First-principles data

## Zr3FeIr2Ga2Al in Cm, No. 8
r2SCAN results
states at Fermi level with spin-orbit coupling: 0.27 per eV per atom